DFT results

CdNb4C2As (P-6m2); DFT (PBEsol); conventional cell volume: 118.1 Å³; number of formula units Z: 1
PtSnZr2S8 (P3m1); rVV10; unit-cell volume (12 atoms): 266.2 Å³
willemite-II Si3N4; DFT (PBEsol); unit cell volume (Z = 4): 271.5 Å³
CdSr4Si7 (P-6m2); r2SCAN meta-GGA; unit cell volume: 285.2 Å³; number of atoms in the cell: 12
V2ZrTiSi2 (I4mm); r2SCAN meta-GGA; conventional cell volume: 185.0 Å³; number of formula units Z: 2
SnCu3 (P63/mmc); DFT (PBEsol); volume of the unit cell (8 atoms): 110.8 Å³; volume per atom: 13.85 Å³
TiSiO4 (P-421m); r2SCAN+D3(BJ)-ATM; volume of the conventional unit cell (12 atoms): 108.0 Å³
MgSi4C4O (R3m); HSEsol; unit cell volume (hexagonal axes): 303.0 Å³; number of atoms in the cell: 30
Sr4CaSnS6 (C2/m); r2SCAN meta-GGA; unit cell volume: 637.2 Å³; number of formula units Z: 2
WVC2 (P63/mmc); r2SCAN meta-GGA; volume of the unit cell (Z = 4): 156.0 Å³; volume per atom: 9.750 Å³
Al3Ni (P-1); DFT (PBEsol); cell volume V (4 atoms): 55.64 Å³
BaC2S2O6F6 (C2/c); r2SCAN+rVV10; cell volume V (Z = 4): 926.8 Å³
Be6CdS7 (R3m); r2SCAN+rVV10; conventional cell volume (hexagonal axes, 42 atoms): 656.3 Å³
Cd2Rh5SiB2 (P4/mbm); DFT-LDA; volume of the conventional unit cell (20 atoms): 248.0 Å³
C20H8Cl4N2 (P21/c); r2SCAN+D3(BJ); cell volume (Z = 2): 790.5 Å³
KScZr2O6 (I-42m); DFT (PBE); volume of the conventional unit cell: 264.3 Å³; number of formula units Z: 2